Computed values

Co-Rh-Ni compound CoRh₆Ni (space group I4/mmm, No. 139) by PBEsol -> Poisson's ratio ν_H in the Hill approximation 0.273, isotropic aggregate V_P 6.231 km s⁻¹, transverse elastic wave velocity in the polycrystal 3.483 km s⁻¹, Debye temperature Θ_D from the average sound velocity 492.9 K
HfSbS (space group C2/m, No. 12) by r2SCAN -> bulk elastic modulus 41 GPa